Compound & Space group & Functional & Remark & Energy relative to the P-6m2 order with 12% unlike pairs [meV/atom] \\
\hline
CrMoP$_2$ & P$\bar{3}$m1, No. 164 & vdW-DF-cx & doubtful: it includes the strain energy of another functional's geometry & -1.530 \\